Within EAM (force field), PtCo2PdNi4 (P-4m2, tetragonal) is found to have a cell volume V of 94.74 Å³, a number of atoms in the cell of 8 and a volume per atom of 11.84 Å³. Within GGA-PBE, W3Mo3B2P2 (Amm2, orthorhombic) is found to have a cell volume V of 258.5 Å³ and a number of atoms in the cell of 20. TiRu2RhAl2 (Cmmm, orthorhombic) was studied in GGA-PBEsol, where its cell volume V (12 atoms) equals 161.9 Å³. Within vdW-DF2, BaAuP (I41md) (remark: doubtful: this method may have relaxed the cell to another structure than the given one) is found to have a cell volume V of 356.4 Å³ and a number of atoms in the cell of 12. La11Cu4In9 (Cmmm, orthorhombic) was studied in r2SCAN+rVV10, where its cell volume V (48 atoms) equals 1309 Å³. RbNbS3 (Cmc2_1, orthorhombic) was studied in r2SCAN+rVV10, where its cell volume V equals 532.8 Å³, its number of formula units Z equals 4 and its volume per atom equals 26.64 Å³. MgScZr (P3m1, trigonal) was studied in HSE, where its cell volume V equals 71.81 Å³ and its number of formula units Z equals 1. Within HSE06+D3, COS (R3m) is found to have a cell volume V (hexagonal axes, Z = 3) of 206.0 Å³. Within r²SCAN, Hf5ZrN6 (C2/m, monoclinic) is found to have a cell volume V of 279.6 Å³ and a number of atoms in the cell of 24. Pb2HgF6 (Immm) was studied in r²SCAN, where its cell volume V equals 291.6 Å³, its number of formula units Z equals 2 and its volume per atom equals 16.20 Å³. Ti4CoN2 (Cmcm, orthorhombic) was studied in r²SCAN, where its cell volume V equals 327.6 Å³, its number of formula units Z equals 4 and its volume per atom equals 11.70 Å³. Within r2SCAN+U, TbMnO4 (I4_1/amd, tetragonal) is found to have a cell volume V of 316.6 Å³ and a number of atoms in the cell of 24. Ca2RuIn (R-3m) was studied in r²SCAN, where its cell volume V (hexagonal axes) equals 6408 Å³ and its number of atoms in the cell equals 240. Within GGA-PBE, HfGeSi2O8 (I-4m2) is found to have a cell volume V of 250.6 Å³ and a number of atoms in the cell of 24. ZrVW (Imma, orthorhombic) was studied in PET-MAD-S 1.6 (machine-learned potential), where its cell volume V equals 211.6 Å³, its number of formula units Z equals 4 and its volume per atom equals 17.63 Å³. Within r²SCAN, ScInN2 (Pna2_1, orthorhombic) is found to have a cell volume V of 240.5 Å³ and a number of formula units Z of 4. Within r2SCAN+rVV10, SiBr2Cl4 (P1) is found to have a cell volume V of 211.5 Å³ and a number of atoms in the cell of 7. Sr2Ni2GeP (Pnma) was studied in r2SCAN+rVV10, where its cell volume V equals 512.4 Å³ and its number of atoms in the cell equals 24. NaBiO3 (Pnma, orthorhombic) was studied in r²SCAN, where its cell volume V (Z = 4) equals 258.2 Å³. Ag2SiSe3 (Cm, monoclinic) was studied in r²SCAN, where its cell volume V (Z = 2) equals 295.6 Å³. Within r2SCAN+rVV10, Ta4WRe (P4/mmm, tetragonal) is found to have a cell volume V of 101.0 Å³ and a number of atoms in the cell of 6. Within r²SCAN, LiBaB3S6 (Cc, monoclinic) is found to have a cell volume V of 990.9 Å³ and a number of atoms in the cell of 44. Y3Mg3Au2Zn (P-62m, hexagonal) was studied in r²SCAN, where its cell volume V equals 203.4 Å³, its number of formula units Z equals 1 and its volume per atom equals 22.60 Å³. Within r²SCAN, EuPd2Sb2 (P4/nmm) is found to have a cell volume V of 229.5 Å³ and a number of formula units Z of 2. Mo3Rh (P-6m2, hexagonal) was studied in GGA-PBEsol, where its cell volume V (4 atoms) equals 59.79 Å³. Within GGA-PBEsol, CsTaAs2O8 (C2/m) is found to have a cell volume V of 432.0 Å³ and a number of formula units Z of 2. Within r²SCAN, Cd2AuScTe4 (R3m) is found to have a cell volume V (hexagonal axes, 24 atoms) of 831.6 Å³. Within optPBE-vdW, Fe7Co2 (P-3m1) is found to have a cell volume V of 104.4 Å³ and a number of atoms in the cell of 9. Within optB88-vdW, ZrRuNiMg (F-43m, cubic) is found to have a cell volume V of 251.5 Å³ and a number of atoms in the cell of 16. Within r2SCAN+rVV10, NaSr4Ni6Cd (P-3m1) is found to have a cell volume V of 308.2 Å³, a number of formula units Z of 1 and a volume per atom of 25.68 Å³. Within GGA-PBEsol, OsPdAs (F-43m) is found to have a cell volume V of 188.5 Å³ and a number of atoms in the cell of 12. Within rMS-RPBEl, MgYSn2 (P4/mmm, tetragonal) is found to have a cell volume V (Z = 1) of 99.33 Å³ and a volume per atom of 24.83 Å³.